Rb2SiH5F in I4mm by PBEsol → bulk modulus 19 GPa
RbNaPa2S5 in I4/mcm by r2SCAN+rVV10 → on-site magnetic moment m_Pa 0.79 μ_B
Rb2CuVS4 in Fddd by r²SCAN → volumetric mass density 3.19 g cm⁻³, energy above the lowest-energy combination of other phases -24 meV/atom, atomization energy per atom 3.95 eV/atom
Mg2InWO6 in P1 by r2SCAN+U → EFG Vzz (In) 7.65 ×10²¹ V/m², η of the EFG at In 0.32, In NQCC (absolute value) 143 MHz, highest NQR transition frequency for In 23.6 MHz, EFG Vzz (W) 14.7 ×10²¹ V/m², η of the EFG at W 0.12
BaMg2V2O8 in R-3 by r²SCAN → strongest infrared line wavenumber 756 cm-1, IIR of the strongest band 4410 km/mol, total infrared intensity 9202 km/mol, highest polar longitudinal optical phonon frequency 966 cm-1
C2H4N8O6 in P-1 by r2SCAN+rVV10 → hole mass along an axis tilted 2° from [110] 4.9 m_0, hole mass along an axis tilted 13° from [011] 26 m_0
SrFeIrO5 in P-1 by r2SCAN+U shifted to the HSE06 gap → calculated absorption onset relative to the band gap 0.09 eV, threshold energy for direct absorption of 10 per micrometer 1.81 eV, coefficient of direct absorption for 589 nm light 24 per μm, η_max of an ideal 0.5 μm thick solar cell (direct transitions only) 29.6 %
Sc2Br2Cl in C2/m by r2SCAN+rVV10 → splitting of the top two valence bands 0.16 eV
Co4MnNi3B4 in Amm2 by r²SCAN → DOS within ~0.4 eV of EF 0.594 states/eV per atom, spin polarisation near the Fermi level -31.65 %, highest zone-center phonon frequency of the computed cell 564.1 cm-1, largest atomic spin magnetic moment 3.176 μ_B, mixing energy relative to CoNiB and CoMnB in the Fmmm structure -37.98 meV/atom
BaB2Se6 in Cmce, conduction electrons by r2SCAN + spin-orbit coupling → Seebeck coefficient α for a doping density of 1e+18/cm³ at 600 K -701 uV/K, Seebeck coefficient α for a doping density of 1e+19/cm³ at 600 K -503 uV/K, Seebeck coefficient α for a doping density of 1e+20/cm³ at 600 K -306 uV/K, Seebeck coefficient α for a doping density of 1e+21/cm³ at 600 K -124 uV/K
CdInPSe (11-20) surface in R3m, CdInPSe-terminated, with CdInPSe beneath, from the bulk band edges by HSE06 → surface ionization potential (IP) 5.87 eV
Ca4Zn3In in I4/mmm, neutral Ca-on-In antisite, 32-atom cell, from the pure elements by r²SCAN (remark: doubtful) → formation energy 1.91 eV
RbNpTiO5 in C2/c by HSE06 → calculated band gap 2.73 eV
NaGa2PaBr8 in P2/m by r2SCAN+rVV10 → volume per atom 33.9 Å^3/atom
NaAs in P212121 by r²SCAN → mean LO phonon frequency ωLO 17 meV
Nb4N5 in I4/m, dilute P dopant by r²SCAN (remark: it replaces Nb) → solution energy E_sol at solute saturation 3.03 eV, ΔV on adding the solute 0.0 Å³ per solute atom
Pt4AgAu4 in I4/mmm by r²SCAN → reflectance at 450 nm 58 %, reflectance at 550 nm 63 %, reflectance at 633 nm 66 %, reflectance at 650 nm 67 %
Cs2HgSnI4 in C2/m by r2SCAN+rVV10 → calculated Eg^dir (with SOC) 2.16 eV
SrCuAs in I41md by HSE06 → calculated lowest direct bandgap 0.81 eV, calculated fundamental gap including spin–orbit effects 0.59 eV, calculated Eg^dir (with SOC) 0.80 eV
ScZrN2 in R-3m by r2SCAN, with independent particles → thin-film extinction coefficient (k) at λ = 193 nm 1.39, Re(ñ) of the film at 193 nm 2.64, thickness needed to block 193 nm light to OD 3 74 nm
YBi2O4Cl in P4/mmm, 300 K by r²SCAN → κph 7.5 W/m·K, κL (isotopically pure) 7.5 W/m·K, κ_lat (grain size 100 nm) 5.5 W/m·K, lattice thermal diffusivity 3.5 mm²/s, CV/V 2.11 MJ/(m³ K), anharmonic phonon line width in % of frequency (heat-capacity-weighted average) 2.7
corundum (aluminium oxide), nearest-neighbor C_Al–N_O pair by PBE0 (remark: C_Al–N_O(-4) has rearranged away from the named sites; C_Al–N_O(-4) may not be converged; the host may rearrange around C_Al–N_O(-4); the host may rearrange around C_Al(-3)) → pair binding energy (positive = bound) for C_Al′′′ + N_O′ → (C_Al–N_O)′′′′ -0.42 eV
glassy Zn16.5Ge11W7.3Ga1.8O63.3 by r2SCAN with HSE06's shift (remark: a learned potential made the glass) → calculated Tauc gap energy ET 4.14 eV, n (λ = 633 nm) 1.872
AuCrO2 in R-3m by SevenNet-0 (machine-learned potential) (remark: not the ground state) → wavenumber of the lowest-lying optical phonon at the Brillouin zone centre (negative if imaginary) 93.48 cm-1